Computed values

[r²SCAN+rVV10] orthorhombic SrSnO3(001) covered by orthorhombic YSi(001) (remark: this method failed a lab check: work of separation): work of separation = 2.20 J/m²
[r²SCAN+rVV10] β-K2SO4(100) covered by fcc Pd(111) (remark: this method failed a lab check: work of separation): work of separation = 0.39 J/m²
[r²SCAN+rVV10] monoclinic BaBiO3(010) covered by tetragonal MoSi2(101) (remark: this method failed a lab check: work of separation): work of separation = 2.48 J/m²
[r²SCAN+rVV10] cubic Ge(111) covered by grossite CaAl4O7(110): work of separation = 1.39 J/m², shortest distance across = 1.90 Å, interface dipole = -1.62 eV
[r²SCAN+rVV10] antifluorite Li2O(111) covered by orthorhombic PbO(100): work of separation = 0.283 J/m², shortest distance across = 2.89 Å, interface dipole = 0.357 eV
[r²SCAN+rVV10] rhombohedral SrCN2(01-12) covered by tetragonal ZnF2(110), coincidence cell 2: work of separation = 0.943 J/m², shortest distance across = 2.01 Å, interface dipole = 1.33 eV
[r²SCAN+rVV10] monoclinic Bi2In4S9(001) covered by fcc Pd(110) (remark: this method failed a lab check: work of separation): work of separation = 2.13 J/m²
[r²SCAN+rVV10] HfO2(010) [Pbca] covered by cubic Si(110): work of separation = 2.03 J/m², shortest distance across = 1.70 Å, interface dipole = 1.16 eV
[r²SCAN+rVV10] monoclinic BaTi2O5(10-1) covered by zinc-blende BeTe(110): work of separation = 1.09 J/m², shortest distance across = 1.56 Å, interface dipole = 1.07 eV
[r²SCAN+rVV10] trigonal MgCl2(0001) covered by monoclinic BaBiO3(20-1): work of separation = 0.160 J/m², shortest distance across = 3.41 Å, interface dipole = 0.0939 eV
[r²SCAN+rVV10] monoclinic ScTaO4(010) covered by δ-NbN(100) (remark: this method failed a lab check: work of separation): work of separation = 1.45 J/m²
[r²SCAN+rVV10] Pm-3n Mo3Si(100) on Fm-3m Au(111): work of separation = 3.12 J/m², shortest distance across = 2.50 Å, contact potential = -1.15 eV
[r²SCAN+rVV10] hexagonal GaN(0001)B covered by hexagonal Ho(0001), coincidence cell 3 (remark: this method failed a lab check: work of separation): work of separation = 4.07 J/m²
[r²SCAN+rVV10] Pm-3m Ni3Ge(111) on P63/mmc WB2(0001): work of separation = 5.07 J/m², shortest distance across = 2.43 Å, contact potential = -0.05 eV
[r²SCAN+rVV10] P3121 Te(10-10) on P42/mnm TiO2(100): work of separation = 0.34 J/m², shortest distance across = 3.07 Å, interface dipole = -0.61 eV
[r²SCAN+rVV10] hexagonal MnTe(10-12) covered by cubic CoGa(110), coincidence cell 2 (remark: this method failed a lab check: work of separation): work of separation = 1.73 J/m²
[r²SCAN+rVV10] SnO2(110)–Pb(111) interface (remark: this method failed a lab check: a work of adhesion's change between two substrates): work of separation = 1.08 J/m², work of adhesion (at most twice the metal's surface energy) = 0.93 J/m², contact angle = 0 degrees
[r²SCAN+rVV10] SrMoO4(112)–Zn(0001) interface (remark: this method failed a lab check: a work of adhesion's change between two substrates): work of separation = 0.44 J/m², work of adhesion (at most twice the metal's surface energy) = 0.44 J/m², contact angle = 104 degrees
[r²SCAN+rVV10] C15 HfMo2(110) covered by β′-TaRu(101): work of separation = 5.02 J/m², shortest distance across = 2.59 Å, contact potential = 0.481 eV
[r²SCAN+rVV10] cubic ScB12(111) covered by CrB-type TaB(001): work of separation = 4.82 J/m², shortest distance across = 1.73 Å, contact potential = -1.95 eV
[r²SCAN+rVV10] orthorhombic BaMgF4(010) covered by bcc Ta(110) (remark: this method failed a lab check: work of separation): work of separation = 0.627 J/m²
[r²SCAN+rVV10] P-3m1 ZrS2(0001) on P63/mmc Al5C3N(0001): work of separation = 0.406 J/m², shortest distance across = 2.78 Å, interface dipole = 0.951 eV
[r²SCAN+rVV10] F-43m LiZnN(110) on F-43m BAs(110): work of separation = 2.75 J/m², shortest distance across = 1.56 Å, interface dipole = -3.08 eV
[r²SCAN+rVV10] monoclinic Bi2Se3O10(100) covered by tetragonal AgInSe2(101): work of separation = 0.34 J/m², shortest distance across = 2.29 Å